Calculated properties

According to GGA-PBEsol, Ba2 La4 O2 Sb3 (space group I4/mmm) has a volume of the unit cell of 648.2 Å³ and a number of atoms in the cell of 22.

At the r2SCAN+rVV10 level, Au2 Br7 Cs3 (space group I4/mmm) shows a volume of the unit cell of 812.9 Å³ and a number of formula units Z of 2.

At the r²SCAN level, Ca1 Sn2 Zn1 (space group P3m1) shows a volume of the unit cell of 1916 Å³, a number of formula units Z of 18 and a volume per atom of 26.61 Å³.

At the r²SCAN level, Na2Re3O9 (space group P-3m1) shows a volume of the unit cell of 165.6 Å³ and a number of atoms in the cell of 14.

At the GGA-PBEsol level, Al5 Co1 (space group I4/mcm) shows a volume of the unit cell of 365.8 Å³ and a number of formula units Z of 4.

According to PET-MAD-S 1.6 (machine-learned potential), Bi2 Li4 Sr1 (space group R-3m) has a volume of the unit cell (hexagonal axes, Z = 3) of 516.1 Å³.

According to r²SCAN, K1 Mo1 O6 V1 (space group Cc) has a volume of the unit cell (36 atoms) of 533.2 Å³ and a volume per atom of 14.81 Å³.

According to BEEF-vdW, AuSn2 (space group Pnnm) (remark: doubtful: it relaxed to a cell whose proportions differ from the given one's by over 8%) has a volume of the unit cell (6 atoms) of 163.4 Å³.